First-principles data

When melt-quenched amorphous Al$_{2}$O$_{3}$-TiO$_{2}$-HfO$_{2}$ (molar ratio 29:38.7:32.3) is calculated with r²SCAN+rVV10 (remark: a learned potential made the glass; this method failed its lab check; its conductivities tend to be low), the Allen-Feldman thermal conductivity (100 K) is 0.404 W/(m K), the Allen-Feldman thermal conductivity (150 K) is 0.621 W/(m K), the Allen-Feldman thermal conductivity (200 K) is 0.791 W/(m K), the Allen-Feldman thermal conductivity (250 K) is 0.919 W/(m K), the Allen-Feldman thermal conductivity (400 K) is 1.14 W/(m K) and the Allen-Feldman thermal conductivity (500 K) is 1.21 W/(m K). When SrCu$_{3}$Si$_{4}$O$_{12}$ (#204) is calculated with B3PW91, the largest spin moment on one atom is 0.713 μB. We ran hybrid DFT (HSE06) on diamminecadmium chloride (Cd(NH$_{3}$)$_{2}$Cl$_{2}$) (#12) and found that its calculated band gap is 5.08 eV. We ran DFT (r2SCAN) on K$_{2}$Li$_{2}$TiSe$_{4}$ (#21) (under +2.25% shear between [100] and [001]) and found that its lowest optical phonon at the zone centre (negative if imaginary) is 30.41 cm⁻¹, its mean electronic relative permittivity is 4.005 and its long-wavelength refractive index (mean over directions) is 2.001. We ran r²SCAN + SOC on p-type carriers in lanthanum orthophosphate (LaPO$_{4}$) (#14) and found that its Seebeck coefficient at 900 K (doping 1e+18 per cm³) is 808 μV/K, its Seebeck coefficient at 900 K (doping 1e+19 per cm³) is 610 μV/K, its Seebeck coefficient at 900 K (doping 1e+20 per cm³) is 412 μV/K and its Seebeck coefficient at 900 K (doping 1e+21 per cm³) is 217 μV/K. We ran r²SCAN + SOC on p-type carriers in K$_{2}$Sn$_{2}$S$_{5}$ (#15) and found that its Seebeck coefficient at 900 K (doping 1e+18 per cm³) is 738 μV/K, its Seebeck coefficient at 900 K (doping 1e+19 per cm³) is 540 μV/K, its Seebeck coefficient at 900 K (doping 1e+20 per cm³) is 343 μV/K and its Seebeck coefficient at 900 K (doping 1e+21 per cm³) is 156 μV/K. We ran MACE-MPA-0 (machine-learned potential) on RuCoNi (#12) (remark: without LO-TO splitting) and found that its top optical phonon is 239 cm⁻¹. We ran r²SCAN+rVV10 with HSE06 band edges on a PbBrF(001) [P4/nmm]/SiC(110) [F-43m] stack and found that its valence offset (film less substrate) is -1.57 eV and its conduction offset (film less substrate) is -0.535 eV. When CsClO4 (Pnma) is measured, the refractive index is 1.479 (at 589 nm). When cubic cesium perchlorate is calculated with r²SCAN shifted to the HSE06 gap, the refractive index at long wavelengths is 1.52, the electronic permittivity is 2.31, the refractive index at 589 nm is 1.53, the Abbe number is 75, the onset of direct absorption at 1 per μm is 8.63 eV and the calculated onset above band gap is 1.24 eV. We ran r²SCAN+SOC on a Ru substitutional on Ir (RuIr) (site 3 of 3) in La$_{2}$ScIr$_{4}$Ga$_{3}$ (#21) (substitution level 1/12) and found that its density of states within about 0.4 eV of the Fermi level is 0.521 states/eV per atom. When SnSeS (#186) is calculated with r²SCAN+rVV10 shifted to the HSE06 gap, the refractive index at long wavelengths is 2.86, the electronic permittivity is 8.18, the refractive index at 589 nm is 3.31, the birefringence at long wavelengths is 0.102, the birefringence at 589 nm is 0.075 and the onset of direct absorption at 1 per μm is 2.14 eV. When RbAg$_{4}$Sb$_{2}$(11-20) (#166) is calculated with DFT (r2SCAN), the work function is 3.99 eV. We ran DFT (r2SCAN) on AlInN2 (Cmmm) and found that its density is 5.269 g/cm³, its mean distance to the nearest neighbour is 1.951 Å, its lattice constant a is 7.716 Å, its lattice constant b is 8.441 Å, its lattice constant c is 3.287 Å and its mean distance from Al to its 4 nearest neighbours is 1.903 Å. We ran rev-vdW-DF2 on the (100) surface of YPdAs (Pnma) (10.4 Å film) and found that its work function is 2.69 eV. Measurements on ZrSiO4 (I41/amd) find a thermal conductivity of 0.0401 W/(cm K), or 4.01 W/(m K) (zircon, single crystal, in the basal plane, 318.7 K, natural crystal with some impurity) and a thermal conductivity of 4.8 W/(m K) (zircon, along c, 298 K). We ran Boltzmann equation in PET-MAD, on a structure that the potential relaxed and DFT didn't on zirconium orthosilicate (ZrSiO$_{4}$) (#141) (temperature: 300) and found that its share of the lattice thermal conductivity that is tunnelling between modes at 300 K by the Boltzmann equation in a learned potential is 1.57 %, its share of the heat-carrying phonons' scattering that is by four-phonon collisions at 300 K by the Boltzmann equation in a learned potential is 3.7 %, its free path beyond which half of the heat is carried at 300 K by the Boltzmann equation in a learned potential is 49.6 nm, its lattice thermal conductivity along a at 300 K by the Boltzmann equation in a learned potential is 20.22 W/(m K), its lattice thermal conductivity along b at 300 K by the Boltzmann equation in a learned potential is 20.22 W/(m K) and its lattice thermal conductivity along c at 300 K by the Boltzmann equation in a learned potential is 29.78 W/(m K). When Mg$_{3}$BiSb (#156) is calculated with r²SCAN and r²SCAN+rVV10 (remark: signs depend on the cell's orientation), the electrons' part of the Pockels coefficient (r33) is -0.05 pm/V, the electrons' part of the Pockels coefficient (r51) is 0.18 pm/V, the electrons' part of the Pockels coefficient (r13) is 0.20 pm/V and the electrons' part of the Pockels coefficient (r22) is 0.13 pm/V. We ran DFT (r2SCAN) on Zr$_{3}$Mn$_{4}$Si$_{4}$ (#71) and found that its nearest neighbours (Mn–Si) is 2.41 Å and its nearest neighbours (Zr–Si) is 2.82 Å. When MnSbTe$_{4}$ (#12) is calculated with r²SCAN+rVV10, the volume is 29.0 Å³ per atom. We ran PET-OMATPES (a learned potential that was trained on r²SCAN), at its own relaxed structure and not DFT's on CaB4O7 (P21/c) and found that its volume is 9.9 Å³ per atom. When BaZn$_{2}$Ga$_{2}$N$_{4}$ (#84) is calculated with DFT (r2SCAN), the bulk modulus is 139 GPa. We ran hybrid DFT (HSE06) on Na$_{4}$ZnP$_{2}$ (#166) (same cell size and shape as Na$_{4}$ZnAs$_{2}$) and found that its calculated smallest direct gap is 1.526 eV. We ran DFT (r2SCAN) on Co$_{3}$Ta$_{2}$S$_{8}$ (#55) and found that its states at Fermi level with spin-orbit coupling is 0.21 per eV per atom and its cohesive energy with spin-orbit coupling is 4.80 eV/atom. We ran HSE06 + SOC on mobile electrons in Cu$_{2}$CdSnTe$_{2}$Se$_{2}$ (#42) and found that its highest power factor over relaxation time (300 K) is 2.7 ×10¹⁰ W/(m K² s), its highest power factor over relaxation time (600 K) is 7.7 ×10¹⁰ W/(m K² s) and its highest power factor over relaxation time (900 K) is 14 ×10¹⁰ W/(m K² s). When KSmS2 (R-3m) is calculated with r²SCAN+rVV10 and r²SCAN, the electron Frohlich coupling is 1.99, the electron polaron binding is 73 meV, the electron polaron mass is 0.84 m_e, the hole Frohlich coupling is 2.35, the hole polaron binding is 86 meV and the hole polaron mass is 1.4 m_e.